Formula & Space group & Case & Method & Remark & Result \\
\hline
orthorhombic IrRh2V & Ama2, #40 & - & vdW-DF-cx & doubtful: it includes the strain energy of another functional's geometry & formation enthalpy -0.4 eV/atom \\
monoclinic Sc8As4Se3(110) & C2/m, #12 & terminated by 3 Sc (out of 4 Sc) over As2Se2 and, on the other side, terminated by Sc (out of 4 Sc) over As2Se, 4 Sc and As2Se2 & r2SCAN meta-GGA & - & surface energy γ̄ (mean of top and bottom surfaces) 1.37 J/m2; azimuthally averaged mean surface stress (tensile > 0) -0.5 N/m \\
orthorhombic InHf4 & Immm, #71 & - & r2SCAN meta-GGA & - & a-axis length 3.287 Å; length of lattice vector b 4.306 Å; lattice constant c 15.67 Å; density 12.41 g/cm³; nearest-neighbor distance averaged over all atoms 3.071 Å; average distance d_avg from Hf to the 12 nearest atoms 3.154 Å \\
monoclinic Zn2Ag5 & C2/c, #15 & - & r2SCAN meta-GGA & - & Bader volume averaged over Ag sites 17.4 Å³; Bader volume averaged over Zn sites 13.7 Å³ \\
monoclinic HgTiAs2O8 & C2/m, #12 & - & r2SCAN meta-GGA & - & Bader volume averaged over Hg sites 22.1 Å³; Bader volume averaged over Ti sites 6.8 Å³; Bader volume averaged over As sites 7.8 Å³; Bader volume averaged over O sites 15.3 Å³ \\
La4Cu2ZnMoO12 & C2/m & - & r2SCAN meta-GGA & - & hull distance 23 meV per atom; cohesive energy Ec 5.89 eV/atom; density 5.73 g/cm³ \\
amorphous FeCoMoTa (atomic ratio Fe:Co:Mo:Ta = 42:31:15:12) & - & - & r2SCAN meta-GGA & a learned potential made the glass; some cells are partly ordered & density 10.0 g/cm³ \\
ferroelectric lithium metaniobate & R3c, #161 & Ti_{i} center & HSE06 hybrid DFT & - & FWHM at 300 K of the luminescence from hole capture by a centre of charge +3 0.76 eV \\